When ZnMoN2 [P63mc] is calculated with DFT-r2SCAN, the unit cell volume (Z = 2) is 84.00 Å³.
When Ba2PtO2F2 [I4/mmm] is calculated with DFT-PBEsol, the unit cell volume (Z = 2) is 239.5 Å³ and the volume per atom is 17.10 Å³.
We ran DFT-r2SCAN on EuGeTeO6 [P312] and found that its unit cell volume is 120.3 Å³, its number of formula units Z is 1 and its volume per atom is 13.37 Å³.
When Hf2Mo2CN [Cmmm] is calculated with MACE-MPA-0 (machine-learned potential), the unit cell volume (12 atoms) is 170.8 Å³ and the volume per atom is 14.24 Å³.